GeRhTe in Pbca, no. 61, F at the Te position (F_Te), in the growth that favours it most
functional: r2SCAN with HSE06 band edges
remark: further charges may be stable
E_form (EF at midgap): 1.70 eV

N3Sr2V in C2/c, no. 15, Sr interstitial (Sr_i), in the growth that favours it most
functional: r2SCAN with HSE06 band edges
remark: further charges may be stable
E_form (EF at midgap): 2.11 eV

Ge2In2O7 in Fd-3m, no. 227, Ge antisite on the In site (Ge_In), in the growth that favours it most
functional: r2SCAN with HSE06 band edges
remark: further charges may be stable
E_form (EF at midgap): 0.38 eV

GaMg2N4P in Pmn21, no. 31, Dy at the Mg position (Dy_Mg), in the growth that favours it most
functional: r2SCAN with HSE06 band edges
remark: further charges may be stable
E_form (EF at midgap): 1.31 eV

stannite-type Cu2S4SnZn, H interstitial defect (H_i), in the growth that favours it most
functional: r2SCAN with HSE06 band edges
remark: further charges may be stable
E_form (EF at midgap): 1.52 eV

Ca3(PO4)2 in R-3m, interstitial Li, in the growth that favours it most
functional: r2SCAN with HSE06 band edges
remark: further charges may be stable
E_form (EF at midgap): 2.43 eV

Sr3Al2P4 in C2/c, Si on Al's site, in the growth that favours it most
functional: r2SCAN with HSE06 band edges
remark: further charges may be stable
E_form (EF at midgap): 0.49 eV

K7BaY2B15O30 in R32, Sr on K's site, site 9d at 0.49 0 0, in the growth that favours it most
functional: r2SCAN with HSE06 band edges
remark: further charges may be stable
E_form (EF at midgap): -0.98 eV